DFT results

We ran DFT (PBEsol) on ordered AlSb0.75As0.25 (P-43m) and found that its unit cell volume is 221.1 Å³ and its number of atoms in the cell is 8.
We ran r2SCAN meta-GGA on Ge3 Nb12 Sn1 (Fm-3) and found that its unit cell volume is 1117 Å³ and its number of formula units Z is 4.
When Nb4 O7 S1 (R3) is calculated with DFT (PBEsol), the unit cell volume (hexagonal axes) is 401.1 Å³ and the number of formula units Z is 3.
When Au2 Ga1 In1 Se4 (I-4) is calculated with HISS+SOC, the unit cell volume is 407.7 Å³ and the number of formula units Z is 2.